First-principles data

When Sr$_2$GeSe$_4$ in #40 is calculated with an optimally tuned hybrid (PBE-based), the tuned short-range Fock exchange fraction α is 35.3 % and the second central moment of the Wannier function used in the tuning procedure is 2.41 Å².